DFT results

Formula; Symmetry; Case; Method; Remark; Result
Sc4AlN5; I4/m; -; MACE-MPA-0 (machine-learned potential); -; cell volume per atom 10.9 Å³/atom
CaNb2F12; C2; -; r²SCAN+rVV10; -; "effective valence band density of states (300 K) 4.3e+21 per cm³; energy separation ΔE to the next valence band 0.01 eV"
BaHf2O5; C2/m; Hf on Ba's site, site 4i at 0.15 0 0.5; DFT-HSE06; further charges may be stable; "E(+1/+2) - E_VBM 4.49 eV; E_CBM - E(+1/+2) 0.62 eV"
C14H12CdN8S2; P-1; -; r²SCAN+rVV10; -; E_form 0.05 eV per atom
MnGeO4; Cmmm; (010) surface, on: cation; DFT-r2SCAN; with the H2O split; "ΔE_ads(H2O) at a metal/metalloid cation site -1.30 eV; adsorption energy difference (H2O minus NH3) at a metal or metalloid cation site 0.13 eV"
Np(BH4)3; Fm-3c; -; DFT-r2SCAN; -; "Np-site V_zz 0.00 ×10²¹ V/m²; B-site V_zz -0.23 ×10²¹ V/m²; η_Q(B) 0.00; size of the B NMR quadrupolar coupling C_Q 0.228 MHz; highest zero-field quadrupole resonance frequency of the B nuclei 0.114 MHz; H-site V_zz 1.69 ×10²¹ V/m²"
Mg2Ir5B2As; P4/mbm; -; DFT-r2SCAN; -; "size of the B NMR quadrupolar coupling C_Q 0.381 MHz; highest zero-field quadrupole resonance frequency of the B nuclei 0.209 MHz; As-site V_zz 4.77 ×10²¹ V/m²; η_Q(As) 0.00; size of the As NMR quadrupolar coupling C_Q 35.9 MHz; highest zero-field quadrupole resonance frequency of the As nuclei 17.9 MHz"
SrCaLaBiO6; Pc; -; DFT-r2SCAN; -; "maximum thickness-shear electromechanical coupling coefficient k² 0.4 %; maximum clamped-film piezoelectric constant e_31,f 0.30 C m⁻²; energy harvesting figure of merit in the optimum orientation 0.48 GPa"